Calculated properties

Formula; Symmetry; Method; Result
Nb3V3IrAu intermetallic; #146; HSE06; "unit cell volume (hexagonal axes) 371.2 Å³; number of formula units Z 3"
lead tin sulfide Pb2SnS3; #59; r2SCAN; "unit cell volume 318.1 Å³; number of atoms in the cell 12; volume per atom 26.51 Å³"
Au2In intermetallic; #194; PBEsol; "unit cell volume 111.2 Å³; number of formula units Z 2"
Ca6As2PBr3; C2/m; r2SCAN+rVV10; unit cell volume (24 atoms) 658.1 Å³
magnesium cadmium sulfide MgCd3S4; #156; PBEsol+D3(BJ); "unit cell volume 190.1 Å³; number of formula units Z 1"
zirconium vanadium carbide ZrV2C2; #166; OFR2; unit cell volume (hexagonal axes, 15 atoms) 175.7 Å³
MgPbSSe; #160; AM05; "unit cell volume (hexagonal axes) 282.0 Å³; number of formula units Z 3; volume per atom 23.50 Å³"
sodium lead oxide Na2Pb2O3; #15; r2SCAN; "unit cell volume 547.7 Å³; number of atoms in the cell 28; volume per atom 19.56 Å³"
TlSn(SO4)2; R-3; r2SCAN; unit cell volume (hexagonal axes, Z = 3) 538.9 Å³
cesium actinium telluride CsAcTe2; #166; r2SCAN+rVV10; unit cell volume (hexagonal axes, 12 atoms) 548.5 Å³
lanthanum scandium oxide La2Sc2O5; #74; r2SCAN; unit cell volume (Z = 4) 523.8 Å³
InGeO2; #166; r2SCAN; "unit cell volume (hexagonal axes) 174.6 Å³; number of atoms in the cell 12; volume per atom 14.55 Å³"
Y3BiO4I4; Pmm2; PBEsol; "unit cell volume 285.1 Å³; number of formula units Z 1"
Ba8Sr2Au3IrO16; #25; r2SCAN; unit cell volume (Z = 1) 512.4 Å³
Al2AsBi; #160; PBEsol; unit cell volume (hexagonal axes, Z = 3) 326.2 Å³
gallium aluminum phosphide GaAlP2; #156; PBEsol; "unit cell volume 162.2 Å³; number of formula units Z 2"